Simulation summary

At the GGA-PBEsol level, tetragonal PtAu2Zn in No. 119 shows a unit cell volume (Z = 2) of 125.1 Å³.
According to GGA-PBEsol, orthorhombic CsAsS3 in No. 71 has a unit cell volume (20 atoms) of 609.4 Å³.
According to r²SCAN, orthorhombic Ti3GeO in No. 63 has a cell volume (20 atoms) of 266.2 Å³.
According to bond-order (force field), rhombohedral ordered Cd0.5Zn0.5Te in No. 160 has a unit-cell volume (hexagonal axes) of 367.9 Å³ and a number of atoms in the cell of 12.
At the r²SCAN level, tetragonal Ni2IrPt in No. 123 shows a conventional cell volume (4 atoms) of 51.16 Å³.
At the r²SCAN-L level, cubic Li2PdSb in No. 216 shows a volume of the unit cell of 257.4 Å³ and a number of formula units Z of 4.
According to PET-OMAD-S (machine-learned potential), hexagonal Pd2BiSb in No. 187 has a cell volume V of 84.47 Å³ and a number of atoms in the cell of 4.
At the HSEsol level, rhombohedral SrHgS2 in No. 166 shows a volume of the unit cell (hexagonal axes) of 397.1 Å³ and a number of atoms in the cell of 12.
According to r²SCAN+U, orthorhombic CaTi2O4 in No. 63 has a volume of the unit cell (Z = 4) of 309.7 Å³.
According to GGA-PBEsol, Ba2Ag2Bi2SeS5 in Pm has a cell volume (12 atoms) of 309.0 Å³.
At the MS-B86bl level, trigonal LaIrSbO6 in No. 149 shows a unit cell volume (9 atoms) of 127.9 Å³.
At the GGA-PBEsol level, Au2CuIn in P4/mmm shows a volume of the conventional unit cell of 66.74 Å³, a number of formula units Z of 1 and a volume per atom of 16.69 Å³.
At the GGA-PBEsol level, trigonal YAlWO6 in No. 149 shows a unit cell volume (9 atoms) of 105.1 Å³.
According to DFT-LDA, orthorhombic CaNi2PtAl2 in No. 65 has a unit-cell volume of 181.0 Å³ and a number of atoms in the cell of 12.
At the MACE-MPA-0 (machine-learned potential) level, rhombohedral CaBi2ZrO6 in No. 146 shows a conventional cell volume (hexagonal axes, Z = 3) of 471.7 Å³.
According to r²SCAN, monoclinic Ba7Pt5 in No. 12 has a cell volume of 851.5 Å³ and a number of formula units Z of 2.
At the PBE+D3(BJ) level, monoclinic AuGaCl4 in No. 12 shows a volume of the conventional unit cell (12 atoms) of 283.2 Å³.
According to GGA-PBE, rock-salt lanthanum arsenide in No. 225 has a cell volume V (8 atoms) of 237.8 Å³.
According to r²SCAN+rVV10, monoclinic BiS2 (bismuth disulfide) in No. 12 has a volume of the unit cell of 319.3 Å³ and a number of formula units Z of 4.
According to GGA-PBEsol, ZrNb2Ti3Ge2Si in Amm2 has a cell volume (18 atoms) of 294.3 Å³ and a volume per atom of 16.35 Å³.
At the GGA-PBEsol level, monoclinic Sc3AlB2N6 in No. 8 shows a volume of the conventional unit cell of 251.9 Å³, a number of formula units Z of 2 and a volume per atom of 10.50 Å³.
According to HSE, tetragonal K2CP2 in No. 139 (remark: doubtful: it relaxed to a cell whose proportions differ from the given one's by over 8%) has a cell volume V (Z = 2) of 401.8 Å³.
At the GGA-PBEsol level, orthorhombic TiW2 in No. 69 shows a unit cell volume of 188.2 Å³, a number of formula units Z of 4 and a volume per atom of 15.69 Å³.
According to GGA-PBEsol, cubic MgTiRhIn in No. 216 has a volume of the conventional unit cell of 261.2 Å³ and a number of atoms in the cell of 16.
At the PET-OMAD-S+D3(BJ) (machine-learned potential) level, quartz (silicon dioxide) in No. 154 shows a unit cell volume (9 atoms) of 111.1 Å³.
According to MACE-MPA-0 (machine-learned potential), trigonal Pt5Co2SiGe3 in No. 156 has a unit cell volume of 168.8 Å³ and a number of atoms in the cell of 11.
At the r²SCAN level, L12 LaSn3 in Pm-3m shows a cell volume V (Z = 1) of 110.6 Å³.
At the PBE+D3(BJ) level, tetragonal Na4SrSe2F2 in No. 123 shows a conventional cell volume (Z = 1) of 242.2 Å³.
According to PET-MAD-S 1.6 (machine-learned potential), C49 hafnium disilicide has a cell volume of 193.4 Å³ and a number of atoms in the cell of 12.
At the GGA-PBEsol level, monoclinic Ni3RuCo4Si3Ge in No. 6 shows a volume of the conventional unit cell of 131.4 Å³ and a number of atoms in the cell of 12.
According to r²SCAN, tetragonal Hf3MnPt12 in No. 123 has a unit cell volume (16 atoms) of 253.1 Å³.
According to GGA-PBEsol, hexagonal CsScTe2 in No. 194 has a conventional cell volume of 275.9 Å³, a number of atoms in the cell of 8 and a volume per atom of 34.48 Å³.